DFT results

Cu3Pt3S8 (space group R-3m, no. 166)
functional: r2SCAN
mean atoms-in-molecules (AIM) charge on Cu: 0.61 e
mean atoms-in-molecules (AIM) charge on Pt: 0.55 e
mean atoms-in-molecules (AIM) charge on S: -0.43 e

Mg2Ag3Ga3 (space group Pmmm, no. 47)
functional: r2SCAN
mean atoms-in-molecules (AIM) charge on Mg: 1.59 e
mean atoms-in-molecules (AIM) charge on Ag: -0.63 e
mean atoms-in-molecules (AIM) charge on Ga: -0.43 e

Sc2InSi (space group Amm2)
functional: r2SCAN
mean atoms-in-molecules (AIM) charge on Sc: 1.48 e
mean atoms-in-molecules (AIM) charge on In: -1.31 e
mean atoms-in-molecules (AIM) charge on Si: -1.66 e

CuPt-ordered Ga2AsP (space group R3m, no. 160)
functional: r2SCAN
mean atoms-in-molecules (AIM) charge on Ga: 0.84 e
mean atoms-in-molecules (AIM) charge on As: -0.78 e
mean atoms-in-molecules (AIM) charge on P: -0.90 e

Y2Zn6Al (space group C2/m, no. 12)
functional: r2SCAN
mean atoms-in-molecules (AIM) charge on Y: 1.57 e
mean atoms-in-molecules (AIM) charge on Zn: -0.61 e
mean atoms-in-molecules (AIM) charge on Al: 0.52 e

Ag4TeF10 (space group I4/m, no. 87)
functional: r2SCAN
mean atoms-in-molecules (AIM) charge on Ag: 1.08 e
mean atoms-in-molecules (AIM) charge on Te: 2.74 e
mean atoms-in-molecules (AIM) charge on F: -0.71 e

NiGa5 (space group I4/mcm, no. 140)
functional: r2SCAN
mean atoms-in-molecules (AIM) charge on Ni: -0.52 e
mean atoms-in-molecules (AIM) charge on Ga: 0.10 e

Cs3La(N3)6 (space group P-1, no. 2)
functional: r2SCAN
mean atoms-in-molecules (AIM) charge on Cs: 0.90 e
mean atoms-in-molecules (AIM) charge on La: 2.23 e
mean atoms-in-molecules (AIM) charge on N: -0.27 e